## Sc6FeAs2 (P-62m, No. 189)
r2SCAN meta-GGA results
net moment: 0.57 μB per formula unit

## Magnéli phase V5O9 (P-1)
r²SCAN+rVV10 results
net moment: 7.0 μB per formula unit